Simulation summary

- PdRe2O8 (C2221): G0W0@r2SCAN, before the exciton calculated band gap by G0W0, before the exciton 3.26 eV
- olivine-type GeMg₂S₄: G0W0@r2SCAN, before the exciton calculated band gap by G0W0, before the exciton 4.24 eV
- Ca₉CdO₁₀ (C2/m): G0W0@r2SCAN, before the exciton calculated band gap by G0W0, before the exciton 5.49 eV